Calculated properties

compound & space group & method & result \\
\hline
Sc3MgRh2 & P4/mmm & r²SCAN & ⟨q$_{Bader}$⟩(Sc) 1.44 e; ⟨q$_{Bader}$⟩(Rh) -2.07 e \\
Tm$_5$Sb$_3$ & No. 193 & r2SCAN+rVV10 & bulk modulus 78 GPa \\